{"compound": "AuRb6H3Cl2", "space_group": "C2/m", "method": "r2SCAN+rVV10", "m_e* [m₀]": 0.63}
{"compound": "Ag2Cu2La3", "space_group": "C2/m", "method": "r²SCAN", "worst-axis ρ_0λ [×10⁻¹⁶ Ω m²]": 30.9}
{"compound": "CsSmO2", "space_group": "P63/mmc", "system": "at 300 K", "method": "r²SCAN", "κ_L along a in a single 100 nm grain [W/(m·K)]": 5.4, "lattice thermal conductivity κ_L of an individual 100 nm crystallite along the b axis [W/(m·K)]": 5.4, "intragrain lattice thermal conductivity along c for a grain size of 100 nm [W/(m·K)]": 2.6}
{"compound": "PuO2(O2)·4H2O", "space_group": "C2/c", "method": "r2SCAN+rVV10", "O–H nearest-neighbor distance [Å]": 0.97, "closest O–O contact distance [Å]": 1.43, "Pu–O nearest-neighbor distance [Å]": 1.77}
{"compound": "copper oxysulfate (Cu2O(SO4))", "space_group": "Pnnm", "measured": "Cu2O(SO4) (dolerophanite, C2/m): density = 4.17 g/cm³ (measured specific gravity)", "method": "r²SCAN", "hull distance [meV per atom]": 60, "E_coh per atom [eV/atom]": 4.17, "density [g/cm^3]": 3.86}
{"compound": "Al2Ga2BP5", "space_group": "R3m", "method": "PET-OMAD-S (machine-learned potential)", "elastic tensor component C44 [GPa]": 43.17, "Poisson's ratio (Hill)": 0.271, "Vickers hardness (empirical model) [GPa]": 7.275, "longitudinal wave velocity of the polycrystalline aggregate [km s⁻¹]": 6.895, "transverse elastic wave velocity in the polycrystal [km s⁻¹]": 3.863, "elastic Debye temperature θ_D [K]": 484.2}
{"compound": "petzite AuAg3Te2", "method": "r2SCAN+rVV10", "E_form [eV/atom]": -0.08}
{"compound": "orthorhombic palladium disulfide", "system": "V_Pd defect, in the growth that favours it most", "method": "r2SCAN+rVV10 with HSE06 band edges", "remark": "further charges may be stable", "formation energy (charge -2, Fermi level at VBM) [eV]": 1.73}
{"compound": "CsSbPo2", "space_group": "P21/c", "system": "Sr on Cs's site", "method": "DD-RSH-CAM", "donor level (0/+1) above E_v [eV]": 0.84, "donor level (0/+1) below E_c [eV]": 0.00}
{"compound": "MnMgB2O5", "space_group": "P-1", "method": "HSE", "electronic dielectric constant": 2.89, "refractive index": 1.70, "birefringence Δn": 0.086, "electronic zero-frequency reflectivity R(0)": 0.067, "clamped-ion polarisability [Å³ per formula unit]": 8.26}
{"compound": "GaGe2Si", "space_group": "I-42d", "method": "r²SCAN", "CIELAB lightness L*": 52, "a* value": 2, "CIELAB b*": -17, "C*": 17}
{"compound": "RuFeMn2", "space_group": "I4/mmm", "method": "r²SCAN", "mean atomic volume [Å3/atom]": 13.0}
{"compound": "F-43m AlAs(110) on top of I4/mmm Ba2ZnN2(101), coincidence cell 3", "method": "r2SCAN+rVV10", "interfacial work of separation [J/m2]": 0.476, "closest atomic contact across the interface [Å]": 3.48, "dipole potential step across the interface [eV]": 2.69}
{"compound": "MnBaSi3O9", "space_group": "P-6c2", "method": "r2SCAN+U", "Ba 5p orbital occupancy per atom": 5.9, "barium 5p band centre (filled states only, valence band top at zero) [eV]": -10.36, "Mn 3d orbital occupancy per atom": 4.7, "manganese 3d band centre (filled states only, valence band top at zero) [eV]": -3.92, "Si 3p orbital occupancy per atom": 0.9, "silicon 3p band centre (filled states only, valence band top at zero) [eV]": -4.60}
{"compound": "CuAl2-type diiron boride", "method": "r2SCAN+DMFT at 600 K with a fixed double counting", "relative change in ρ at one-tenth of the assumed scattering rate [%]": 18, "paramagnetic DMFT electronic thermal conductivity at 600 K [W/(m·K)]": 19.3}
{"compound": "NaFe2IO6", "space_group": "R3", "method": "GGA-PBEsol", "lowest zone-center optical phonon frequency (negative if imaginary) [1/cm]": 124.7}